DFT results

r²SCAN predicts that Ba3SiO (No. 74) has a volume of 30.8 Å³/atom.
r²SCAN predicts that Ag3AsSe3 (No. 15) has an electron mass (at 2° from c) of 0.55 m_e, an electron mass (along b) of 0.89 m_e and an electron mass (at 2° from the normal to the bc plane) of 2.2 m_e.
MACE-MPA-0 (machine-learned potential) gives Sc2Sr3O6 (No. 139) a volume of 15.4 Å³/atom.
r²SCAN+rVV10 gives a-Se-Te-As (34 at.% Te and 15 at.% As, balance Se) (remark: a learned potential made the glass; this method failed its lab check; its conductivities tend to be low) a Allen-Feldman thermal conductivity (600 K) of 0.140 W/(m K).